Compound & Space group & System & Functional & Remark & Result & expt. \\
\hline
BiNbO4 & C2/c & - & PET-MAD-S 1.6 (machine-learned potential) & - & lowest optical phonon at the zone centre (negative if imaginary) 68.63 cm⁻¹; mean lattice thermal conductivity at 300 K 1.395 W/(m K); mean lattice thermal conductivity at 300 K with a single isotope of each element 1.395 W/(m K) & - \\
MgCd$_2$In$_2$As$_2$Se$_2$S & Imm2, #44 & - & r²SCAN & - & volume 27.4 Å³ per atom & - \\
Ra$_4$Fe$_2$S$_4$I$_5$ & I4/m, #87 & - & r²SCAN+rVV10 & One compound that might be among its lowest competing phases, Ra6Fe25S27 (structure by analogy, space group Pm-3m, with 58 atoms in its primitive cell), went uncalculated, so the energy above the hull may be too low & energy above hull 0.0 meV/atom & - \\
Zr-Ta-Ag-Au compound Zr$_4$Ta$_4$AgAu$_3$ & I4mm, #107 & - & r²SCAN & - & density of states within about 0.4 eV of the Fermi level 0.786 states/eV per atom & - \\
Sc-Zr-Cu-Ga compound ScZrCuGa & F$\bar{4}$3m, #216 & - & r²SCAN & - & volume 18.0 Å³ per atom & - \\
potassium aluminum phosphide K$_3$AlP$_2$ & P$\bar{1}$, #2 & sulfur replacing phosphorus, on the 2i (0.41, 0.41, 0.96) site & r²SCAN+rVV10 with HSE06 band edges & further charges may be stable & zero phonon line (hole capture at charge 0) 1.25 eV; relaxation energy (hole capture at charge 0) 0.66 eV; mean phonon energy (hole capture at charge 0) 25 meV; lower bound on the Huang Rhys factor (hole capture at charge 0) 26.9; classical barrier to nonradiative capture (hole capture at charge 0) 0.13 eV; emission peak if radiative (hole capture at charge 0) 0.59 eV & - \\
WSSe/MoTe$_2$ van der Waals heterostructure & - & - & r²SCAN+rVV10 & - & binding energy 17.40 meV/Å²; spacing 3.747 Å; interface dipole -0.015 eV & - \\
manganese gallium germanide MnGaGe & P4/nmm, #129 & +0.75% [110]/[001] shear strain & GAM & - & calculated band gap 0.00 eV & - \\
Ag-Cu-Al compound Ag$_2$Cu$_7$Al$_3$ & Imm2, #44 & - & GGA-PBEsol & - & bulk modulus 143 GPa & - \\
Mg-In-Sn compound Mg$_{15}$In$_4$Sn & P4/mmm, #123 & - & r²SCAN & - & reflectance (450 nm) 80 %; reflectance (550 nm) 79 %; reflectance (633 nm) 80 %; reflectance (650 nm) 80 % & - \\
Sc-Zr-Fe-Rh compound ScZrFeRh & P4mm, #99 & - & r²SCAN & - & reflectance (450 nm) 47 %; reflectance (550 nm) 50 %; reflectance (633 nm) 54 %; reflectance (650 nm) 55 % & - \\
V3W2Cr & Cmmm & - & r²SCAN + spin-orbit coupling & - & orbital moments (spins along c, W) -0.010 μB; orbital moments (spins along c, Cr) -0.021 μB; orbital moments (spins along b, Cr) -0.021 μB & - \\
Hf-Zr-Ag compound HfZrAg & P4/nmm, #129 & - & GGA-PBEsol & - & lowest optical phonon at the zone centre (negative if imaginary) 68.40 cm⁻¹ & - \\
monoclinic Ga$_2$O$_3$ & - & fluorine replacing oxygen neighboring carbon replacing oxygen & PBE0 & C_O–F_O(+6) may not be converged; C_O(+5) may not be converged & binding energy (positive if they attract) (C_O(+5) + F_O(+1) → C_O–F_O(+6)) -1.24 eV & - \\
La-Cu-Ga compound LaCu$_2$Ga & P6$_3$/mmc, #194 & - & r²SCAN & - & states at the Fermi level per eV per atom of its element (La 5d) 1.46; states at the Fermi level per eV per atom of its element (La 4f) 0.11; states at the Fermi level per eV per atom of its element (Cu 3d) 0.15; states at the Fermi level per eV per atom of its element (Ga 4s) 0.026; states at the Fermi level per eV per atom of its element (Ga 4p) 0.77 & - \\
rubidium lanthanum oxide RbLaO$_2$ & R$\bar{3}$m, #166 & - & r²SCAN & - & energy above hull 0.0 meV/atom; cohesive energy 5.42 eV/atom; density 5.38 g/cm³ & - \\
Rb2MnCl4F2 & I4/mmm & - & r²SCAN+U+rVV10 & - & magnetic moment 0.00 μB per atom & - \\
cesium indium bromide CsInBr$_2$ & C2/c, #15 & neutral indium-site vacancy, 32-atom supercell, referenced to the pure elements & PET-OMat-S+D3(BJ) (machine-learned potential) & - & formation energy 0.54 eV & - \\
manganese palladium antimonide MnPd$_{15}$Sb$_4$ & P4/mmm, #123 & - & r²SCAN & - & magnetisation 0.18 T; spin polarisation at Fermi level -5 % & - \\
Nb-Ni-Ru compound Nb$_3$NiRu$_2$ & Cmmm, #65 & - & r²SCAN & - & mean Bader charge (Nb) 1.05 e; mean Bader charge (Ni) -0.90 e; mean Bader charge (Ru) -1.13 e & - \\
nickel ruthenium phosphide NiRu$_4$P$_3$ & P6$_3$mc, #186 & - & r²SCAN & metallic, and in good metals electrons carry most of the heat & bulk over shear modulus 2.58; longitudinal sound speed 6.51 km/s; transverse sound speed 3.29 km/s; mean sound speed 3.69 km/s; Debye temperature 464 K; minimum lattice thermal conductivity 1.3 W/(m K) & - \\
CdHg2S2Se & Cmc21 & at 3 GPa & B3LYP & - & calculated smallest direct gap 1.209 eV & - \\
bismuth selenide Bi$_2$Se$_3$ & P2$_1$/m, #11 & evaluated at temperature T = 300 K & r²SCAN+rVV10 & - & lattice thermal conductivity 0.90 W/(m K); isotopically pure lattice thermal conductivity 0.91 W/(m K); lattice thermal conductivity in 100 nm grains 0.71 W/(m K); lattice thermal diffusivity 0.68 mm²/s; isochoric heat capacity 1.32 MJ/(m³ K); heat capacity weighted anharmonic linewidth percent of frequency 5.7 & Bi2Se3 (R-3m): thermal conductivity = 0.024 W/(cm K) (298 K, lattice part) \\
Zr$_2$TiNi$_3$PdAs$_4$ & Pm, #6 & electron transport & r²SCAN + spin-orbit coupling & The undoped crystal's own electrons and holes change the coefficient by 10 μV/K or more up to 10²¹ per cm³ at 300 K, up to 10²¹ at 600 K and up to 10²¹ at 900 K, and the second set's often at heavier doping and lower temperature too. Those values hang on the overlap, and on giving electrons and holes the same relaxation time. r2SCAN can close a real gap. HSE06 gives these bands no gap & Seebeck coefficient at 900 K (doping 1e+18 per cm³) -13 μV/K; Seebeck coefficient at 900 K (doping 1e+19 per cm³) -14 μV/K; Seebeck coefficient at 900 K (doping 1e+20 per cm³) -17 μV/K; Seebeck coefficient at 900 K (doping 1e+21 per cm³) -46 μV/K & - \\